Computed values

| compound | symmetry | system | theory | energy of formation [eV] |
|---|---|---|---|---|
| Mg4IrCu3 | P4/mmm | neutral Cu vacancy (site 1 of 3), 32-atom cell, from the pure elements | PET-OMat-S (machine-learned potential) | 0.43 |